formula; symmetry; functional; result
TaPtSi2; Pmn21; rVV10; "unit cell volume 122.0 Å³; number of formula units Z 2"
Mg3Sc2Ru; P4/mmm; DFT-r2SCAN; unit cell volume (6 atoms) 125.6 Å³
AgMg2GaS4; I-42m; DFT-r2SCAN; "unit cell volume (Z = 2) 353.7 Å³; volume per atom 22.11 Å³"
ThRu4Ge2; P42/mnm; DFT-r2SCAN; "unit cell volume 231.8 Å³; number of formula units Z 2"
HgTiPt6; P4/mmm; DFT-r2SCAN; unit cell volume (8 atoms) 126.1 Å³
Er2Mo2O7; P1; r2SCAN+U; unit cell volume (Z = 2) 270.8 Å³
Co3Al2Si3O12; Ia-3d; PBE0; "unit cell volume 1501 Å³; number of atoms in the cell 160; volume per atom 9.380 Å³"
Sr2PbSnO; P4/mmm; DFT-PBEsol; "unit cell volume 128.2 Å³; number of formula units Z 1; volume per atom 25.65 Å³"